Task: estimate the r2SCAN+rVV10 result for potassium sodium vanadium nitride (KNaV<sub>2</sub>N<sub>4</sub>) (P2<sub>1</sub>/m).
Answer: crystal density 3.42 g/cm³, energy above the convex hull of competing phases 18 meV atom⁻¹ and cohesion energy 4.83 eV/atom

Q: What does r2SCAN+U give for the barium nickel oxide BaNiO₂ (Cmcm)?
A: The crystal density is 6.03 g/cm³ and the energy above the convex hull of competing phases is 22 meV atom⁻¹.

Q: What does r2SCAN meta-GGA give for Be2SiO4 (R-3)?
A: The crystal density is 2.97 g/cm³ and the energy above the convex hull of competing phases is -14 meV atom⁻¹.
Measurements on it find a density of 2.99 g/cm³.

Q: What does r2SCAN meta-GGA give for manganese indium gallium oxide (MnIn<sub>2</sub>GaO<sub>6</sub>) (P-6m2)?
A: The crystal density is 6.49 g/cm³, the energy above the convex hull of competing phases is 4 meV atom⁻¹ and the cohesion energy is 4.76 eV/atom.

Task: estimate the r2SCAN meta-GGA result for ilmenite-type NiMnO<sub>3</sub>.
Answer: crystal density 5.77 g/cm³ and cohesion energy 5.03 eV/atom

Q: What does optB86b-vdW give for Br1 F3 Pb2 (P-3m1)?
A: The crystal density is 7.96 g/cm³ and the energy above the convex hull of competing phases is 44 meV atom⁻¹.

Task: estimate the r2SCAN meta-GGA result for Tl4WO5 (I-4).
Answer: crystal density 7.93 g/cm³, energy above the convex hull of competing phases 24 meV atom⁻¹ and cohesion energy 4.46 eV/atom

Q: What does r2SCAN+rVV10 give for I1 Se3 Zr2 (P2<sub>1</sub>/m)?
A: The crystal density is 5.50 g/cm³, the energy above the convex hull of competing phases is 40 meV atom⁻¹, the cohesion energy is 5.02 eV/atom and the density of states at the Fermi level is 0.43 per eV per atom.